Computed values

Calculations on ZnInP (R-3m) with DFT (r2SCAN) yield an electric field gradient Vzz at Zn of 2.14 ×10²¹ V/m², an electric field gradient asymmetry η at the zinc nucleus of 0.00, an absolute value of the nuclear quadrupole coupling constant of zinc of 6.31 MHz, a highest Zn NQR frequency of 1.89 MHz, an electric field gradient Vzz at In of -2.41 ×10²¹ V/m² and an electric field gradient asymmetry η at the indium nucleus of 0.00. With DFT (r2SCAN), we obtain for YPtCuAl2 (I4mm) a Cu–Al nearest-neighbor distance of 2.48 Å, a Pt–Al nearest-neighbor distance of 2.51 Å and an Y–Cu nearest-neighbor distance of 3.09 Å. With r²SCAN+rVV10 with HSE06 band edges, we obtain for rock salt-structured KBr(001) with a CuAu(101) overlayer a Schottky barrier Φn of 2.47 eV. Calculations on the (010) surface of LuWO4 (P2/c) with PET-MAD, on structures that it relaxed and DFT didn't (remark: on (010), with the saddle 0.38 eV below the gas) yield a dissociative adsorption barrier of gas-phase H2O (MLIP, on MLIP-relaxed structures) of 0.00 eV.